HfGeSe (P4/nmm) | DFT (r2SCAN) | bulk modulus: 118 GPa
Nb3Ni (Fm-3m) | r²SCAN+rVV10 | bulk modulus: 183 GPa